First-principles data

When ScZnAlO4 in Imma is calculated with r2SCAN meta-GGA (remark: without LO-TO splitting), the highest zone-center phonon is 696 cm⁻¹.